Computed values

[PET-OMat-S (machine-learned potential)] CuTl2PSe2 (space group I-4m2): bulk modulus B0 = 46 GPa
[DFT-HSE06] barium ruthenium phosphide (BaRuP) (space group P4/nmm): bulk modulus B0 = 41 GPa
[PET-OMat-S (machine-learned potential)] Al₇N₅P₂ (space group R3m): bulk modulus B0 = 135 GPa
[DFT-r2SCAN] ytterbium chloride (YbCl₂) (space group Pbca): bulk modulus B0 = 37 GPa
[DFT-r2SCAN] Y4Ni3Pd (space group Pm): bulk modulus B0 = 80 GPa
[DFT-r2SCAN] Ti₃C₂Sb (space group P6₃/mmc): bulk modulus B0 = 169 GPa
[DFT-r2SCAN] Zr-Ag-Zn compound Zr₄AgZn₅ (space group P4/mmm): bulk modulus B0 = 111 GPa
[DFT-r2SCAN] europium osmium boride (EuOs₄B₄) (space group P4₂/n): bulk modulus B0 = 260 GPa
[MACE-MPA-0 (machine-learned potential)] BaSrNi2Si2 (space group P4mm): bulk modulus B0 = 24 GPa
[DFT (LDA)] Ag₂HgSnSTe₃ (space group Cm): bulk modulus B0 = 51 GPa
[DFT (LDA)] D022 TaGa₃: bulk modulus B0 = 152 GPa
[r²SCAN+rVV10] Mo₃S₃Br (space group R3̄): bulk modulus B0 = 61 GPa